Computed values

| Compound | Space group | Method | Unit cell volume [Å³] | Number of formula units Z |
|---|---|---|---|---|
| Ga5N3As2 | No. 5 | PBEsol | 301.1 | 2 |